DFT (r2SCAN) predicts that the titanium molybdenum nitride TiMoN in P4/mmm, No. 123 has a unit cell volume of 35.95 Å³ and a number of atoms in the cell of 3.
PET-OMat-S (machine-learned potential) predicts that Co4 Ge1 Si3 in R3, No. 146 has a cell volume (hexagonal axes) of 270.1 Å³ and a number of formula units Z of 3.